Within r2SCAN with HSE06 band edges, the Cu vacancy (V(Cu)) in delafossite ScCuO2 in R-3m (defect formation energy minimized over growth conditions) is found to have a formation energy in the 0 charge state with the Fermi level at the valence band maximum of 2.03 eV and a formation energy in the -1 charge state with the Fermi level at the valence band maximum of 2.06 eV.
A F-on-O substitution (F(O)) in ZrSiO4 in I4_1/amd (defect formation energy minimized over growth conditions) was studied in r2SCAN with HSE06 band edges, where its formation energy in the +1 charge state with the Fermi level at the valence band maximum equals -3.30 eV, its formation energy in the 0 charge state with the Fermi level at the valence band maximum equals 1.97 eV and its formation energy in the -1 charge state with the Fermi level at the valence band maximum equals 7.49 eV.